Simulation summary

Compound, Space group, Functional, Remark, Result
TeSe4, Cc, HSE06 + spin-orbit coupling, -, undoped thermopower at 600 K with ∇T along the direction of best electrical conduction 430 μV K⁻¹; undoped thermopower at 900 K with ∇T along the direction of best electrical conduction 318 μV K⁻¹; zero-doping Seebeck coefficient at 600 K in the second most conductive principal direction 353 μV K⁻¹; zero-doping Seebeck coefficient at 900 K in the second most conductive principal direction 277 μV K⁻¹; Seebeck coefficient S of the undoped material at 600 K along the principal axis of lowest conductivity -962 μV K⁻¹; Seebeck coefficient S of the undoped material at 900 K along the principal axis of lowest conductivity -642 μV K⁻¹
Li2CeP2, P-3m1, r2SCAN + spin-orbit coupling, "The undoped crystal's own electrons and holes change the coefficient by 10 μV/K or more up to 10¹⁸ per cm³ at 600 K and up to 10¹⁹ at 900 K, and the second set's often at heavier doping and lower temperature too. Those values hang on the gap, and on giving electrons and holes the same relaxation time. r2SCAN usually makes a gap too narrow. HSE06 gives these bands a gap of 1.36 eV", Seebeck coefficient along a at zero doping and T = 600 K 779 μV K⁻¹; Seebeck coefficient along a at zero doping and T = 900 K 553 μV K⁻¹; intrinsic Seebeck coefficient along the c axis at 600 K 812 μV K⁻¹; intrinsic Seebeck coefficient along the c axis at 900 K 579 μV K⁻¹
La2AgP2O, C2/m, HSE06 + spin-orbit coupling, -, undoped thermopower at room temperature with ∇T along the direction of best electrical conduction -510 μV K⁻¹; undoped thermopower at 600 K with ∇T along the direction of best electrical conduction 167 μV K⁻¹; undoped thermopower at 900 K with ∇T along the direction of best electrical conduction 128 μV K⁻¹; zero-doping Seebeck coefficient at room temperature in the second most conductive principal direction 268 μV K⁻¹; zero-doping Seebeck coefficient at 600 K in the second most conductive principal direction -228 μV K⁻¹; zero-doping Seebeck coefficient at 900 K in the second most conductive principal direction -132 μV K⁻¹
CaAl2Ge2, P-3m1, HSE06 + spin-orbit coupling, -, intrinsic S at room temperature -65 μV K⁻¹; intrinsic S at 600 K -74 μV K⁻¹; intrinsic S at 900 K -75 μV K⁻¹
copper germanium sulfide (Cu2GeS3), Imm2, HSE06 + spin-orbit coupling, -, "Seebeck coefficient along a at zero doping and T = 600 K -158 μV K⁻¹; Seebeck coefficient along a at zero doping and T = 900 K -157 μV K⁻¹; thermopower S (undoped, b direction, 600 K) -667 μV K⁻¹; thermopower S (undoped, b direction, 900 K) -441 μV K⁻¹; intrinsic Seebeck coefficient along the c axis at 600 K -76 μV K⁻¹; intrinsic Seebeck coefficient along the c axis at 900 K -3 μV K⁻¹"
LaP7, P21/c, r2SCAN + spin-orbit coupling, "The undoped crystal's own electrons and holes change the coefficient by 10 μV/K or more up to 10¹⁹ per cm³ at 900 K, and the second set's often at heavier doping and lower temperature too. Those values hang on the gap, and on giving electrons and holes the same relaxation time. r2SCAN usually makes a gap too narrow. HSE06 gives these bands a gap of 1.43 eV", intrinsic S at 600 K -360 μV K⁻¹; intrinsic S at 900 K -302 μV K⁻¹
Cu2HgSiSe3S, Cm, r2SCAN + spin-orbit coupling, "The undoped crystal's own electrons and holes change the coefficient by 10 μV/K or more up to 10¹⁹ per cm³ at 600 K and up to 10²⁰ at 900 K, and the second set's often at heavier doping and lower temperature too. Those values, of which some even have their sign reversed, hang on the gap, and on giving electrons and holes the same relaxation time. r2SCAN usually makes a gap too narrow. HSE06 gives these bands a gap of 1.05 eV", undoped thermopower at room temperature with ∇T along the direction of best electrical conduction -297 μV K⁻¹; undoped thermopower at 600 K with ∇T along the direction of best electrical conduction -220 μV K⁻¹; undoped thermopower at 900 K with ∇T along the direction of best electrical conduction -168 μV K⁻¹; zero-doping Seebeck coefficient at room temperature in the second most conductive principal direction -465 μV K⁻¹; zero-doping Seebeck coefficient at 600 K in the second most conductive principal direction -158 μV K⁻¹; zero-doping Seebeck coefficient at 900 K in the second most conductive principal direction -136 μV K⁻¹
CaAgP, P-62m, HSE06 + spin-orbit coupling, -, intrinsic S at room temperature -52 μV K⁻¹; intrinsic S at 600 K -28 μV K⁻¹; intrinsic S at 900 K -18 μV K⁻¹
Ba2GeTe2S2, P21/m, HSE06 + spin-orbit coupling, -, intrinsic S at 900 K -208 μV K⁻¹
AlB2-type ZrB2, P6/mmm, r2SCAN + spin-orbit coupling, "The undoped crystal's own electrons and holes change the coefficient by 10 μV/K or more up to 10²¹ per cm³ at 300 K, up to 10²¹ at 600 K and up to 10²¹ at 900 K, and the second set's often at heavier doping and lower temperature too. Those values, of which some even have their sign reversed, hang on the overlap, and on giving electrons and holes the same relaxation time. r2SCAN can close a real gap. HSE06 gives these bands no gap", Seebeck coefficient along a at zero doping and T = 300 K -11 μV K⁻¹; Seebeck coefficient along a at zero doping and T = 600 K -22 μV K⁻¹; Seebeck coefficient along a at zero doping and T = 900 K -32 μV K⁻¹; intrinsic Seebeck coefficient along the c axis at room temperature -11 μV K⁻¹; intrinsic Seebeck coefficient along the c axis at 600 K -23 μV K⁻¹; intrinsic Seebeck coefficient along the c axis at 900 K -34 μV K⁻¹
mixed-valence perovskite CsAuCl3, -, HSE06 + spin-orbit coupling, -, intrinsic S at 600 K -50 μV K⁻¹; intrinsic S at 900 K -39 μV K⁻¹
skippenite (Bi2TeSe2), -, HSE06 + spin-orbit coupling, -, Seebeck coefficient along a at zero doping and T = 300 K -217 μV K⁻¹; Seebeck coefficient along a at zero doping and T = 600 K -115 μV K⁻¹; Seebeck coefficient along a at zero doping and T = 900 K -78 μV K⁻¹; intrinsic Seebeck coefficient along the c axis at 600 K 159 μV K⁻¹; intrinsic Seebeck coefficient along the c axis at 900 K 225 μV K⁻¹
half-Heusler ScPtSb, F-43m, r2SCAN + spin-orbit coupling, "The undoped crystal's own electrons and holes change the coefficient by 10 μV/K or more up to 10¹⁸ per cm³ at 600 K and up to 10¹⁹ at 900 K, and the second set's often at heavier doping and lower temperature too. Those values hang on the gap, and on giving electrons and holes the same relaxation time. HSE06 gives these bands a gap of 0.79 eV", intrinsic S at room temperature 548 μV K⁻¹; intrinsic S at 600 K 244 μV K⁻¹; intrinsic S at 900 K 150 μV K⁻¹
Sr4As2O, I4/mmm, r2SCAN + spin-orbit coupling, -, intrinsic S at 900 K -472 μV K⁻¹
Ca5Si3, I4/mcm, r2SCAN + spin-orbit coupling, "The undoped crystal's own electrons and holes change the coefficient by 10 μV/K or more up to 10²¹ per cm³ at 300 K, up to 10²¹ at 600 K and up to 10²¹ at 900 K, and the second set's often at heavier doping and lower temperature too. Those values, of which some even have their sign reversed, hang on the overlap, and on giving electrons and holes the same relaxation time. r2SCAN can close a real gap. HSE06 gives these bands no gap", Seebeck coefficient along a at zero doping and T = 300 K -14 μV K⁻¹; Seebeck coefficient along a at zero doping and T = 600 K -41 μV K⁻¹; Seebeck coefficient along a at zero doping and T = 900 K -56 μV K⁻¹; intrinsic Seebeck coefficient along the c axis at room temperature 60 μV K⁻¹; intrinsic Seebeck coefficient along the c axis at 600 K 67 μV K⁻¹; intrinsic Seebeck coefficient along the c axis at 900 K 65 μV K⁻¹
In2Se2S, C2/m, r2SCAN + spin-orbit coupling, -, undoped thermopower at 900 K with ∇T along the direction of best electrical conduction -720 μV K⁻¹; zero-doping Seebeck coefficient at 900 K in the second most conductive principal direction -198 μV K⁻¹; Seebeck coefficient S of the undoped material at 900 K along the principal axis of lowest conductivity -548 μV K⁻¹
BaAuScSe3, P21/m, r2SCAN + spin-orbit coupling, "The undoped crystal's own electrons and holes change the coefficient by 10 μV/K or more up to 10¹⁹ per cm³ at 600 K and up to 10²⁰ at 900 K, and the second set's often at heavier doping and lower temperature too. Those values, of which some even have their sign reversed, hang on the gap, and on giving electrons and holes the same relaxation time. r2SCAN usually makes a gap too narrow. HSE06 gives these bands a gap of 0.87 eV", undoped thermopower at room temperature with ∇T along the direction of best electrical conduction 130 μV K⁻¹; undoped thermopower at 600 K with ∇T along the direction of best electrical conduction 67 μV K⁻¹; undoped thermopower at 900 K with ∇T along the direction of best electrical conduction 41 μV K⁻¹; zero-doping Seebeck coefficient at room temperature in the second most conductive principal direction -510 μV K⁻¹; zero-doping Seebeck coefficient at 600 K in the second most conductive principal direction -338 μV K⁻¹; zero-doping Seebeck coefficient at 900 K in the second most conductive principal direction -284 μV K⁻¹
In2TeSe2, I41md, r2SCAN + spin-orbit coupling, -, Seebeck coefficient along a at zero doping and T = 900 K -818 μV K⁻¹; intrinsic Seebeck coefficient along the c axis at 900 K -865 μV K⁻¹
Cd2OS, Cmc21, r2SCAN + spin-orbit coupling, "The undoped crystal's own electrons and holes change the coefficient by 10 μV/K or more up to 10¹⁸ per cm³ at 600 K and up to 10¹⁹ at 900 K, and the second set's often at heavier doping and lower temperature too. Those values, of which some even have their sign reversed, hang on the gap, and on giving electrons and holes the same relaxation time. r2SCAN usually makes a gap too narrow. HSE06 gives these bands a gap of 1.06 eV", intrinsic S at room temperature -513 μV K⁻¹; intrinsic S at 600 K -228 μV K⁻¹; intrinsic S at 900 K -141 μV K⁻¹
CaIn2P2, R-3m, HSE06 + spin-orbit coupling, -, Seebeck coefficient along a at zero doping and T = 600 K -477 μV K⁻¹; Seebeck coefficient along a at zero doping and T = 900 K -366 μV K⁻¹; intrinsic Seebeck coefficient along the c axis at 600 K 386 μV K⁻¹; intrinsic Seebeck coefficient along the c axis at 900 K 320 μV K⁻¹
La2BiO5, P21/c, r2SCAN + spin-orbit coupling, "The undoped crystal's own electrons and holes change the coefficient by 10 μV/K or more up to 10²⁰ per cm³ at 300 K, up to 10²⁰ at 600 K and up to 10²¹ at 900 K, and the second set's often at heavier doping and lower temperature too. Those values, of which some even have their sign reversed, hang on the gap, and on giving electrons and holes the same relaxation time. r2SCAN usually makes a gap too narrow. HSE06 gives these bands a gap of 0.11 eV", intrinsic S at room temperature -8 μV K⁻¹; intrinsic S at 600 K -4 μV K⁻¹; intrinsic S at 900 K -2 μV K⁻¹
ordered InAs0.5P0.5, I-42d, r2SCAN + spin-orbit coupling, "The undoped crystal's own electrons and holes change the coefficient by 10 μV/K or more up to 10¹⁸ per cm³ at 600 K and up to 10¹⁹ at 900 K, and the second set's often at heavier doping and lower temperature too. Those values hang on the gap, and on giving electrons and holes the same relaxation time. r2SCAN usually makes a gap too narrow. HSE06 gives these bands a gap of 0.88 eV", intrinsic S at room temperature -745 μV K⁻¹; intrinsic S at 600 K -354 μV K⁻¹; intrinsic S at 900 K -220 μV K⁻¹
YAg3Te3, R-3, HSE06 + spin-orbit coupling, -, intrinsic S at 900 K 344 μV K⁻¹
kesterite-type copper zinc germanium sulfide, -, r2SCAN + spin-orbit coupling, "The undoped crystal's own electrons and holes change the coefficient by 10 μV/K or more up to 10¹⁸ per cm³ at 900 K, and the second set's often at heavier doping and lower temperature too. Those values hang on the gap, and on giving electrons and holes the same relaxation time. r2SCAN usually makes a gap too narrow. HSE06 gives these bands a gap of 1.91 eV", Seebeck coefficient along a at zero doping and T = 600 K -526 μV K⁻¹; Seebeck coefficient along a at zero doping and T = 900 K -329 μV K⁻¹; intrinsic Seebeck coefficient along the c axis at 600 K -439 μV K⁻¹; intrinsic Seebeck coefficient along the c axis at 900 K -199 μV K⁻¹
Ca3Ge2As4, P21/c, HSE06, -, undoped thermopower at 600 K with ∇T along the direction of best electrical conduction -361 μV K⁻¹; undoped thermopower at 900 K with ∇T along the direction of best electrical conduction -370 μV K⁻¹; zero-doping Seebeck coefficient at 600 K in the second most conductive principal direction -122 μV K⁻¹; zero-doping Seebeck coefficient at 900 K in the second most conductive principal direction -32 μV K⁻¹; Seebeck coefficient S of the undoped material at 600 K along the principal axis of lowest conductivity 558 μV K⁻¹; Seebeck coefficient S of the undoped material at 900 K along the principal axis of lowest conductivity 263 μV K⁻¹
layered monoclinic germanium diselenide, -, r2SCAN + spin-orbit coupling, -, undoped thermopower at 900 K with ∇T along the direction of best electrical conduction -551 μV K⁻¹; zero-doping Seebeck coefficient at 900 K in the second most conductive principal direction 65 μV K⁻¹; Seebeck coefficient S of the undoped material at 900 K along the principal axis of lowest conductivity -186 μV K⁻¹
CsAg3Se2, C2/m, HSE06 + spin-orbit coupling, -, undoped thermopower at 900 K with ∇T along the direction of best electrical conduction 31 μV K⁻¹; zero-doping Seebeck coefficient at 600 K in the second most conductive principal direction -800 μV K⁻¹; zero-doping Seebeck coefficient at 900 K in the second most conductive principal direction -574 μV K⁻¹; Seebeck coefficient S of the undoped material at 600 K along the principal axis of lowest conductivity -686 μV K⁻¹; Seebeck coefficient S of the undoped material at 900 K along the principal axis of lowest conductivity -449 μV K⁻¹
BaP3, P21/c, r2SCAN + spin-orbit coupling, -, intrinsic S at 900 K -140 μV K⁻¹
CaMgGe, Pnma, HSE06 + spin-orbit coupling, -, intrinsic Seebeck coefficient along the c axis at 900 K -103 μV K⁻¹
CaLaCuSe2S, Cmcm, r2SCAN + spin-orbit coupling, -, intrinsic S at 900 K -430 μV K⁻¹
Ag2In2Te3Se, C2, r2SCAN + spin-orbit coupling, "The undoped crystal's own electrons and holes change the coefficient by 10 μV/K or more up to 10¹⁸ per cm³ at 600 K and up to 10¹⁹ at 900 K, and the second set's often at heavier doping and lower temperature too. Those values, of which some even have their sign reversed, hang on the gap, and on giving electrons and holes the same relaxation time. r2SCAN usually makes a gap too narrow. HSE06 gives these bands a gap of 0.79 eV", undoped thermopower at room temperature with ∇T along the direction of best electrical conduction -443 μV K⁻¹; undoped thermopower at 600 K with ∇T along the direction of best electrical conduction -242 μV K⁻¹; undoped thermopower at 900 K with ∇T along the direction of best electrical conduction -164 μV K⁻¹; zero-doping Seebeck coefficient at room temperature in the second most conductive principal direction -551 μV K⁻¹; zero-doping Seebeck coefficient at 600 K in the second most conductive principal direction -271 μV K⁻¹; zero-doping Seebeck coefficient at 900 K in the second most conductive principal direction -183 μV K⁻¹
chalcopyrite AgGaSe2, I-42d, HSE06 + spin-orbit coupling, -, intrinsic S at 900 K -569 μV K⁻¹